Task: estimate the AMSET without the carriers' screening of phonons (r2SCAN's bands fitted to HSE06's, with spin-orbit coupling) result for zinc-blende cadmium(II) selenide (space group F$\bar{4}$3m).
Answer: relative contribution of polar optical phonons to electron scattering in the pure crystal at 600 K 96 %, ratio of the maximum n-type power factor along the best axis to the worst-axis power factor at the same carrier concentration (AMSET, 600 K) 1.0, maximum n-type power factor along the best axis at 600 K (AMSET) 3.9 μW/(cm K²), n-type electrical conductivity from AMSET at a carrier density of 10¹⁹ cm⁻³ and T = 600 K 200 S/cm and μ$_n$ from AMSET at 600 K and 10¹⁹ electrons/cm³ 125 cm² V⁻¹ s⁻¹